Calculated properties

We ran r²SCAN+rVV10 on TaCo2P2 [P-3m1] and found that its cell volume V is 64.36 Å³, its number of formula units Z is 1 and its volume per atom is 12.87 Å³.
We ran SevenNet-l3i5 (machine-learned potential) on Cu3ZnO4 [Pmm2] and found that its cell volume V is 89.21 Å³ and its number of atoms in the cell is 8.
When NaTi2Cd2C [P63/mmc] is calculated with r2SCAN meta-GGA, the cell volume V is 213.4 Å³, the number of atoms in the cell is 12 and the volume per atom is 17.78 Å³.
When NiAl [Pmmn] is calculated with PET-OMat-S (machine-learned potential), the cell volume V is 50.07 Å³ and the number of atoms in the cell is 4.
We ran BEEF-vdW on tetragonal TlInSe2 [I4/mcm] and found that its cell volume V (Z = 4) is 491.0 Å³ and its volume per atom is 30.69 Å³.
We ran r2SCAN meta-GGA on Nd2Os3B5 [C2] and found that its cell volume V (20 atoms) is 279.6 Å³ and its volume per atom is 13.98 Å³.
We ran HSE06+D3 on B2Cl3I3 [Pm] and found that its cell volume V is 304.4 Å³ and its number of formula units Z is 1.
When AlSb [Pmmn] is calculated with DFT (PBE), the cell volume V (4 atoms) is 95.21 Å³.
When SrLaFe9Pt3InSb36 [P3] is calculated with r2SCAN meta-GGA, the cell volume V is 1172 Å³ and the number of atoms in the cell is 51.
We ran PET-OMAD-S (machine-learned potential) on ZrCd2 [I4_1/amd] and found that its cell volume V (24 atoms) is 494.7 Å³.
When hexagonal diamond Si [P63/mmc] is calculated with SevenNet-0 (machine-learned potential), the cell volume V (4 atoms) is 82.05 Å³.
When Sc2InN3 [Cmcm] is calculated with PET-OMAD-S+D3(BJ) (machine-learned potential), the cell volume V is 272.5 Å³, the number of atoms in the cell is 24 and the volume per atom is 11.35 Å³.
When Mg2HfGeSe6 [R3] is calculated with HSE06 hybrid DFT, the cell volume V (hexagonal axes) is 701.8 Å³ and the number of atoms in the cell is 30.
When Cs2Mg3Te4 [Ibam] is calculated with r²SCAN+rVV10, the cell volume V is 1345 Å³ and the number of atoms in the cell is 36.
We ran DFT-LDA on Mg2LuAs2 [P-3m1] and found that its cell volume V (Z = 1) is 102.4 Å³.
When C18H28F6O6Zn [P-1] is calculated with r²SCAN+rVV10, the cell volume V (59 atoms) is 524.5 Å³ and the volume per atom is 8.890 Å³.
When HfZr3Cl8 [R3m] is calculated with HSE06+D3, the cell volume V (hexagonal axes) is 772.8 Å³ and the number of formula units Z is 3.
We ran r²SCAN+rVV10 on Ce4Pd3Bi8 [P-4m2] and found that its cell volume V (15 atoms) is 411.3 Å³.
We ran r²SCAN+rVV10 on ZrSnO3 [R3m] and found that its cell volume V (hexagonal axes, 15 atoms) is 217.9 Å³.
When BaS2 [C2/c] is calculated with PET-MAD-S 1.6 (machine-learned potential), the cell volume V (12 atoms) is 357.6 Å³.
We ran r2SCAN meta-GGA on Yb7LuPd8 [Pm-3m] and found that its cell volume V is 330.4 Å³ and its number of formula units Z is 1.
We ran DFT (PBEsol) on Na2Au2SeS5 [C2] and found that its cell volume V is 457.0 Å³, its number of atoms in the cell is 20 and its volume per atom is 22.85 Å³.
When LiYS2 [Pmmn] is calculated with r²SCANh, the cell volume V is 165.3 Å³ and the number of formula units Z is 2.
When Ti3P4 [Pnma] is calculated with PET-OMat-S (machine-learned potential), the cell volume V (28 atoms) is 454.9 Å³ and the volume per atom is 16.25 Å³.